| Crystal | Symmetry | Case | Functional | Calculated band gap [eV] |
|---|---|---|---|---|
| Cd$_{2}$AsI | I$\bar{4}$2d | at p = 1 GPa | CAM-B3LYP | 3.85 |
| C$_{6}$FI$_{2}$N$_{3}$O$_{6}$ | C2 | -1% axial strain in the [001] direction | HSE06+D3 | 3.11 |
| SrSeO4 | P21/c | - | GW (G0W0@r²SCAN) | 7.39 |
| Ag2Te2S | C2/m | - | r²SCAN+SOC | 0.00 |